- CoRu5Sn6 (C2/m, #12): PBEsol (remark: another spin order may be lower) magnetic moment per formula unit 2.44 μB
- NaAgNi3O8 (R-3m): r2SCAN+U magnetic moment per formula unit 0.00 μB
- Cu2LiS4V (P-42m, #111): HSE06 magnetic moment per formula unit 0.00 μB
- LiNbO3-type MgO3Ti: PBEsol magnetic moment per formula unit 0.00 μB
- Co2SiZn3 (Fd-3m, #227): r2SCAN magnetic moment per formula unit 0.00 μB
- CsO6TeV (Imma, #74): PBE+U magnetic moment per formula unit 0.00 μB
- CuLuSn (F-43m, #216): PBE magnetic moment per formula unit 0.00 μB
- ZrIrCoAl (F-43m): vdW-DF-cx (remark: other calculations of this phase find no net moment) magnetic moment per formula unit 1.01 μB
- LuNbOs2 (P4/mmm, #123): r2SCAN magnetic moment per formula unit 0.00 μB
- FePrSi2 (Cmcm, #63): mBEEF (remark: other calculations of this phase find no net moment) magnetic moment per formula unit 2.76 μB
- Co3CuNi (Cm, #8): HSE06 (remark: doubtful: the cell isn't fully relaxed; another spin order may be lower) magnetic moment per formula unit 6.96 μB
- Cs2VI5 (Fmm2): r2SCAN+U+rVV10 magnetic moment per formula unit 0.00 μB
- BCuS2 (Pca21, #29): r2SCAN+rVV10 magnetic moment per formula unit 0.00 μB
- SrSn2P2 (R-3m): HSE06+D3 magnetic moment per formula unit 0.00 μB
- MnPtRu2 (Pmmm, #47): HSE06 magnetic moment per formula unit 0.00 μB
- BiO3Ru (R3m, #160): PBE (remark: another spin order may be lower) magnetic moment per formula unit 0.91 μB
- Al2PuTh2 (P4/mbm, #127): PBE magnetic moment per formula unit 0.00 μB
- CoFe6Ge6Ti4 (Im-3m, #229): PBE (remark: another spin order may be lower) magnetic moment per formula unit 5.05 μB
- Cs3MnTe3 (P63/m, #176): PBE magnetic moment per formula unit 4.00 μB
- CoCuNb4 (P4/mcc, #124): r2SCAN magnetic moment per formula unit 0.00 μB
- Sr2AlSbO5 (Pbcm): r2SCAN magnetic moment per formula unit 0.00 μB
- Ga4Ir3PtY2 (P-4m2, #115): PBE magnetic moment per formula unit 0.00 μB
- BrNNaTi (R3m, #160): PBEsol (remark: another spin order may be lower) magnetic moment per formula unit 0.96 μB
- CrMo2Te6 (C2/m, #12): r2SCAN+rVV10 magnetic moment per formula unit 0.00 μB